compound & space group & method & result & experiment \\
\hline
Fe₂CoPt₃ & Cmmm, #65 & r2SCAN + spin-orbit coupling & magneto-crystalline anisotropy energy density K_MCA 8.44 MJ/m³; magnetocrystalline anisotropy field μ₀H_A 16 T; magnetic hardness parameter κ 2.42; theoretical (BH)_max 359 kJ/m³; spin magnetization 1.34 T & - \\
Lu₂Co₁₂P₇ & P-6, #174 & r2SCAN + spin-orbit coupling & magneto-crystalline anisotropy energy density K_MCA 0.14 MJ/m³; E_MAE 0.035 meV per magnetic atom; magnetocrystalline anisotropy field μ₀H_A 1.2 T; magnetic hardness parameter κ 1.38; theoretical (BH)_max 18 kJ/m³; spin magnetization 0.30 T & saturation moment per atom 0.19 μB \\
MnThBr₆ & P-31m, #162 & r2SCAN + spin-orbit coupling & magneto-crystalline anisotropy energy density K_MCA 0.029 MJ/m³; E_MAE 0.050 meV per magnetic atom & - \\
BaMn2V2O8 & I41/acd & r2SCAN + spin-orbit coupling & magneto-crystalline anisotropy energy density K_MCA -0.053 MJ/m³; E_MAE -0.029 meV per magnetic atom & - \\
Mn₃Pd₅ & Cmmm, #65 & r2SCAN + spin-orbit coupling & magneto-crystalline anisotropy energy density K_MCA 0.37 MJ/m³; E_MAE 0.090 meV per magnetic atom; magnetocrystalline anisotropy field μ₀H_A 2.3 T; magnetic hardness parameter κ 1.66; theoretical (BH)_max 33 kJ/m³; spin magnetization 0.41 T & - \\
Ti4CrSb2 & I4/mcm & r2SCAN + spin-orbit coupling & magneto-crystalline anisotropy energy density K_MCA 0.024 MJ/m³ & - \\
RaLa₂Cr₂TiO₉ & Cmmm, #65 & r2SCAN + spin-orbit coupling & magneto-crystalline anisotropy energy density K_MCA 0.027 MJ/m³; E_MAE 0.015 meV per magnetic atom & - \\
Ac₂MnSnS₆ & P2₁/c, #14 & r2SCAN + spin-orbit coupling & magneto-crystalline anisotropy energy density K_MCA 0.040 MJ/m³; E_MAE 0.059 meV per magnetic atom & - \\
NiPd3Pt12 & P4/mmm & r2SCAN + spin-orbit coupling & magneto-crystalline anisotropy energy density K_MCA -0.41 MJ/m³; E_MAE -0.61 meV per magnetic atom; spin magnetization 0.22 T & - \\
Bi₃MnS₆ & P2₁/m, #11 & r2SCAN + spin-orbit coupling & magneto-crystalline anisotropy energy density K_MCA 0.091 MJ/m³; E_MAE 0.14 meV per magnetic atom & - \\
BaMn₂(PO₄)₂ & R-3, #148 & r2SCAN + spin-orbit coupling & magneto-crystalline anisotropy energy density K_MCA 0.19 MJ/m³; E_MAE 0.098 meV per magnetic atom & - \\
SrCoSi₂ & R-3m, #166 & r2SCAN + spin-orbit coupling & magneto-crystalline anisotropy energy density K_MCA -0.32 MJ/m³; spin magnetization 0.14 T & - \\